r2SCAN+U predicts that La2ScTiO6 (P21/c) has an E_form of -3.75 eV per atom.

r²SCAN predicts that HfPbPd6 (P4/mmm, tetragonal) has an E_form of -0.61 eV per atom.

r²SCAN gives F6Fe3O6Sb4 (R3m, rhombohedral) an average spin moment per Fe atom including induced moments of 3.94 μB.

r²SCAN predicts that Mg4Pd2Y5 (Pbam, orthorhombic) has an Y 4d partial density of states at the Fermi level per eV per Y atom of 1.35 and a Pd 4d partial density of states at the Fermi level per eV per Pd atom of 0.094.

HSE06 predicts that AgH6InRu (P312, trigonal) (on the lattice of KInRuH6) (remark: doubtful: this method may have relaxed the cell to another structure than the given one) has a lowest optical phonon frequency at Γ (imaginary shown as negative) of -95.24 cm⁻¹.

r2SCAN+rVV10 predicts that hafnium(IV) sulfide (R-3m, rhombohedral) has a B/G ratio of 1.64, a longitudinal acoustic velocity of 3.41 km/s, a shear wave velocity of 1.98 km/s, a mean sound velocity v_m of 2.19 km/s, a T_D of 231 K and a κ_L,min of 0.51 W/mK.

r²SCAN predicts that ramsdellite titanium(IV) oxide (Pnma, orthorhombic) has a B/G ratio of 1.49, a longitudinal acoustic velocity of 6.58 km/s, a shear wave velocity of 3.92 km/s, a mean sound velocity v_m of 4.34 km/s, a T_D of 575 K and a κ_L,min of 1.6 W/mK. In experiments on TiO2 (phase not stated), the Debye temperature is 760 K (limit as T approaches 0 K). In experiments on TiO2 (rutile, P42/mnm), the longitudinal speed of sound is 9.26 km/s (polycrystal, Hill average from single-crystal data) and the transverse speed of sound is 5.14 km/s (polycrystal, Hill average from single-crystal data).

r2SCAN+U gives MnO8Sn2Sr2 (C2/m, monoclinic) a shear modulus of elasticity of 49.7 GPa, a Young's modulus of elasticity of 131 GPa, a Poisson ratio (ν) of 0.31, a D_calc of 5.44 g/cm^3, a B of 114 GPa and a Ranganathan–Ostoja-Starzewski anisotropy index of 0.71.

optB88-vdW gives La2Pt4Si3Ta (P-4m2, tetragonal) an E_form of -0.97 eV per atom.

r²SCAN predicts that Hf2Pd3Zn2 (C2/m, monoclinic) has an average QTAIM atomic volume of Hf of 13.8 Å³, an average QTAIM atomic volume of Pd of 20.0 Å³ and an average QTAIM atomic volume of Zn of 14.9 Å³.

r2SCAN+U gives CrF5Mg (P212121, orthorhombic) a V_zz(Mg) of -0.47 ×10²¹ V/m², a η of the EFG at Mg of 0.20, a magnitude of e²qQ/h at the Mg site of 2.26 MHz, a highest Mg NQR frequency of 0.673 MHz, a V_zz(Cr) of -1.70 ×10²¹ V/m² and a η of the EFG at Cr of 0.25.

r²SCAN predicts that Ag4Ba3In7 (C2/m, monoclinic) has a DOS at the Fermi level of 0.54 per eV per atom.

r2SCAN+rVV10 gives the Cd (0001)/HfSiO4 (101) (zircon structure) interface a separation between the metal and substrate slabs of 2.50 angstrom.

r²SCAN gives cobalt sulfoantimonide (P213, cubic) a V_zz(Co) of -2.17 ×10²¹ V/m², a η of the EFG at Co of 0.00, a magnitude of e²qQ/h at the Co site of 22.0 MHz, a highest Co NQR frequency of 4.71 MHz, a V_zz(Sb) of 41.3 ×10²¹ V/m² and a η of the EFG at Sb of 0.00.

PBEsol+DMFT gives C54 TiSi2 (Fddd) a maximum dynamically screened moment of a d shell in the paramagnetic state of 0.075 μB, a max. instantaneous d moment of 1.639 μB and a m*/m_band of 1.093.

HSE06+SOC predicts that S3SbTl3 (R3m, rhombohedral) has an intrinsic carrier concentration at 900 K of 7.6e+15 cm^-3.